## trigonal LiRbTeCl<sub>6</sub> (space group P312)
DFT-r2SCAN results
unit-cell volume (9 atoms): 281.3 Å³
volume per atom: 31.26 Å³

## tetragonal Ag<sub>4</sub>LiF<sub>5</sub> (space group I4/m)
vdW-DF-cx results
unit-cell volume (Z = 2): 249.3 Å³

## orthorhombic Bi<sub>2</sub>GaZr<sub>2</sub>Hf<sub>4</sub> (space group Amm2)
DFT (LDA) results
unit-cell volume: 381.0 Å³
number of atoms in the cell: 18

## cubic CdAg<sub>2</sub>Li (space group Fm-3m)
PET-OMat-S (machine-learned potential) results
unit-cell volume: 289.9 Å³
number of atoms in the cell: 16

## orthorhombic AgScSrSe<sub>3</sub> (space group Cmcm)
BLYP results
unit-cell volume (Z = 4): 619.3 Å³
volume per atom: 25.80 Å³

## AlB2-type titanium diboride
DFT-PBEsol results
unit-cell volume (3 atoms): 25.11 Å³

## monoclinic NaGeAsO<sub>5</sub> (space group C2/c)
DFT-PBEsol results
unit-cell volume (32 atoms): 350.7 Å³

## monoclinic MgGeO<sub>2</sub> (space group Pm)
rev-vdW-DF2 results
unit-cell volume: 116.6 Å³
number of atoms in the cell: 8
volume per atom: 14.57 Å³

## trigonal PbCsSb (space group P3m1)
r2SCAN-L results
unit-cell volume (Z = 1): 130.5 Å³

## triclinic Ti<sub>2</sub>CN<sub>4</sub> (space group P1)
r2SCAN+rVV10 results
unit-cell volume: 865.2 Å³
number of atoms in the cell: 70
volume per atom: 12.36 Å³

## La2CdAl7 (space group P4mm)
DFT-HSE06 results
unit-cell volume: 216.4 Å³
number of formula units Z: 1

## rhombohedral Y<sub>3</sub>O<sub>2</sub> (space group R-3m)
OFR2 results
unit-cell volume (hexagonal axes, 15 atoms): 262.8 Å³

## monoclinic Ca<sub>6</sub>Sc<sub>2</sub>N<sub>2</sub>BiSb<sub>3</sub> (space group C2)
PET-OMat-S (machine-learned potential) results
unit-cell volume (28 atoms): 693.6 Å³
volume per atom: 24.77 Å³

## orthorhombic PbHf<sub>2</sub> (space group Cmcm)
DFT-HSE06 results
unit-cell volume: 269.6 Å³
number of atoms in the cell: 12

## tetragonal Al<sub>2</sub>Ir<sub>3</sub>Mo (space group P4/mmm)
PET-MAD-S 1.6 (machine-learned potential) results
unit-cell volume (Z = 1): 83.79 Å³

## trigonal Ga<sub>2</sub>ScN<sub>3</sub> (space group P3m1)
PET-OMat-S (machine-learned potential) results
unit-cell volume (6 atoms): 76.51 Å³